DFT results

1. LiCd4P3 (space group R-3m), temperature: 300: PET-OMAD, anharmonic (SCPH), at 300 K (on a structure that the potential relaxed and DFT didn't) volume at 300 K by SCPH in a learned potential 21.33 Å³ per atom